First-principles data

Crystal; Space group; Method; Result; experimental value
LaNpTe₆; Amm2; r2SCAN+rVV10; "cohesive energy 4.10 eV atom⁻¹; D(EF) 0.43 per eV per atom; γ_bare 8.08 mJ/(mol K²); theoretical density 7.51 g/cc; spin-orbit-corrected formation energy per atom -1.053 eV atom⁻¹"; -
Ta3Mo4; I4mm; PBEsol+DMFT; Sommerfeld coefficient γ 9.044 mJ/(mol K²); -
L10 PdZn; P4/mmm; r2SCAN meta-GGA; "convex hull distance ΔE_hull 9 meV per atom; cohesive energy 3.37 eV atom⁻¹; D(EF) 0.29 per eV per atom; γ_bare 1.36 mJ/(mol K²); theoretical density 10.24 g/cc"; -
Na₄Ga₃Si₃O₁₂Cl sodalite; -; r2SCAN meta-GGA; "CV,m at 50 K 76 J/(mol K); CV,m at 100 K 191 J/(mol K); CV,m at 200 K 331 J/(mol K); CV,m at 298 K 412 J/(mol K); CV,m at 600 K 513 J/(mol K); CV,m at 1000 K 550 J/(mol K)"; -
CoNi4; R-3m; PBEsol+DMFT; Sommerfeld coefficient γ 86.00 mJ/(mol K²); -
Tb₅CuBi₃; P-62m; r2SCAN+rVV10; "convex hull distance ΔE_hull 29 meV per atom; D(EF) 0.77 per eV per atom; γ_bare 16.38 mJ/(mol K²); theoretical density 10.42 g/cc; non-4f contribution to the total magnetic moment 0.00 μB per formula unit; spin-orbit-corrected formation energy per atom -0.792 eV atom⁻¹"; -
V3MoS5Se3; P3m1; PBEsol+DMFT; Sommerfeld coefficient γ 40.78 mJ/(mol K²); -
copper aluminium diselenide (CuAlSe2); P4₂/m; DFT (PBEsol); "min. optical phonon freq. at Γ (imag. as negative) 43.28 cm^-1; mean coefficient of linear thermal expansion at T = 300 K -12.39 ppm/K; α⊥c(300 K) -8.859 ppm/K; c-axis coefficient of thermal expansion (CTE) at 300 K -19.45 ppm/K; Grüneisen constant γ at 300 K -0.326; heat capacity at 300 K under constant pressure 92.36 J/(mol K)"; -
Y₃Cu₈Zn₃; Immm; r2SCAN meta-GGA; "convex hull distance ΔE_hull 34 meV per atom; cohesive energy 3.66 eV atom⁻¹; D(EF) 0.49 per eV per atom; γ_bare 16.1 mJ/(mol K²); theoretical density 7.22 g/cc"; -
BaPbHfNbO₆; P4/nmm; PBEsol+DMFT; Sommerfeld coefficient γ 11.19 mJ/(mol K²); -
Zr₃Rh; I-42m; r2SCAN meta-GGA; "convex hull distance ΔE_hull 1 meV per atom; cohesive energy 6.07 eV atom⁻¹; D(EF) 1.13 per eV per atom; γ_bare 10.68 mJ/(mol K²); theoretical density 7.57 g/cc"; "Zr3Rh (amorphous): density 7.53 g/cm³ (melt-spun metallic glass, nominal composition); Zr3Rh (phase not stated): Sommerfeld coefficient 5 ×10⁻⁴ k_B/K per atom (metastable crystalline form, low-temperature heat capacity)"
YMn₂Se₄; Cmcm; r2SCAN meta-GGA; "convex hull distance ΔE_hull 34 meV per atom; cohesive energy 4.25 eV atom⁻¹; D(EF) 0.29 per eV per atom; γ_bare 4.76 mJ/(mol K²); theoretical density 5.55 g/cc"; -